- theta-aluminum oxide, complex formed by an Al monovacancy and an interstitial H atom: r2SCAN (remark: v_Al–H_i(-4) may not be converged) metastable E(3-/4-) - E_VBM 3.57 eV
- Sr3SbBO3 (P63/mmc), N substituting for O: the study of a defect (r2SCAN, against HSE06's band edges, with one trapped carrier's self-interaction removed) defect formation energy for a midgap Fermi level, minimized over the allowed atomic chemical potentials 0.63 eV
- AgCrTiS4 (P2/m): r2SCAN elastic constant C44 5.0 GPa, elastic constant C55 12.4 GPa, elastic constant C66 43.0 GPa, elastic constant C15 0.1 GPa, elastic constant C25 -3.1 GPa, elastic constant C35 -5.3 GPa
- Sc4FeCu (P4/mmm): r2SCAN mean-field critical temperature 1250 K, TCW 1240 K
- Mg3Y3PtPd2(10-10) slab (P-62m), t_film = 12.6 Å: PET-OMat-S (machine-learned potential) γ_surf 1.0 J/m²
- silver tantalate (C2/m), under 3 GPa pressure: SCAN (remark: doubtful) direction-averaged hole mass mh (harmonic mean) 1.328 mₑ
- Ca5Al9 (R-3m): r2SCAN average volume per atom 23 Å³/atom
- Rb2PbUS4 (P2/m): r2SCAN+rVV10 total magnetic moment per atom 0.0 Bohr magnetons per atom
- Au3Ag4 (Immm), [010] axis strained uniaxially by +3.6%: PBEsol lowest Γ-point phonon frequency excluding acoustic modes (imaginary reported as negative) 30.13 cm⁻¹
- CuMnSbO6(100) slab (P42nm), terminated by 3 O, with CuMnSb, pattern: 1 of 2 that end so beneath: r2SCAN+U outward relaxation of surface O atoms relative to the slab center 0.11 Å
- Sr2Pt4ZnAs3 (P-4m2): r2SCAN average atomic basin volume of strontium from Bader analysis 17.7 Å³, average atomic basin volume of platinum from Bader analysis 23.2 Å³, average atomic basin volume of zinc from Bader analysis 13.7 Å³, average atomic basin volume of arsenic from Bader analysis 18.5 Å³
- Sr2CuMnO3S(101) slab (P4/nmm): r2SCAN γ_surf 0.9 J/m²
- SrNi4O8(01-18) slab (R-3m): r2SCAN γ_surf 0.8 J/m²
- VSb2 contact to Ge(110): r2SCAN interface energy 0.92 J/m²
- Y2Ir5SnSi2 (P4/mbm): r2SCAN unscreened plasma energy of the conduction electrons 4.67 eV, lowest bare plasma energy over all polarisations 2.21 eV, lowest plasmon energy 19.00 eV, solar absorptance of an opaque sample 44 %, T_lum (film thickness 10 nm) 29 %, spectral extent of optical hyperbolicity 0.11 eV
- Ba4Ru2SO7 (C2/m): PBEsol average volume per atom 16 Å³/atom